r2SCAN meta-GGA run on andalusite (Al2SiO5) finished: unit cell volume = 342.1 Å³, number of formula units Z = 4, volume per atom = 10.69 Å³
r2SCAN+U run on silver manganese oxide (AgMn2O4) (P2/m) finished: unit cell volume (Z = 1) = 93.66 Å³
r2SCAN+U run on sodium silver fluoride (NaAgF2) (P6_3/mmc) finished: unit cell volume (8 atoms) = 119.7 Å³, volume per atom = 14.96 Å³
DFT (PBE) run on Sb2AlAs3 (I-4m2) finished: unit cell volume (12 atoms) = 352.4 Å³
r2SCAN meta-GGA run on Ga2Si2O7 (C2/c) finished: unit cell volume = 485.3 Å³, number of atoms in the cell = 44, volume per atom = 11.03 Å³
PET-OMat-S (machine-learned potential) run on cobalt platinum nickel silicide (CoPtNiSi3) (R3m) finished: unit cell volume (hexagonal axes) = 250.1 Å³, number of formula units Z = 3, volume per atom = 13.89 Å³
MACE-MPA-0 (machine-learned potential) run on GaInPAs (Pm) finished: cell volume = 202.0 Å³, number of formula units Z = 2
HSE06 hybrid DFT run on strontium selenide (Sr2Se3) (P-1) finished: cell volume (5 atoms) = 150.5 Å³, volume per atom = 30.11 Å³
r2SCAN meta-GGA run on aluminum scandium indium nitride (Al2ScIn3N6) (C2) finished: volume of the unit cell = 266.0 Å³, number of formula units Z = 2
DFT (PBEsol) run on Ac2AsTe (P63/mmc) finished: cell volume (8 atoms) = 275.0 Å³
MACE-MPA-0 (machine-learned potential) run on titanium platinum nitride (Ti3PtN) (Pm-3m) finished: volume of the conventional unit cell (Z = 1) = 68.63 Å³
rev-vdW-DF2 run on Si3C2Ge (P3m1) finished: unit cell volume = 167.8 Å³, number of formula units Z = 2
r2SCAN meta-GGA run on tin lead germanide (SnPb3Ge4) (Amm2) finished: cell volume (Z = 2) = 498.0 Å³, volume per atom = 31.12 Å³
PET-OMat-S (machine-learned potential) run on gallium iron oxide (Ga3FeO6) (R3) finished: cell volume (hexagonal axes) = 306.2 Å³, number of formula units Z = 3, volume per atom = 10.21 Å³
r2SCAN meta-GGA run on Hf2TiTa5Au2 (Pmma) finished: unit-cell volume (40 atoms) = 735.6 Å³
HSE06 hybrid DFT run on La3Au3BiSb3 (R3m) finished: unit cell volume (hexagonal axes, Z = 3) = 867.0 Å³, volume per atom = 28.90 Å³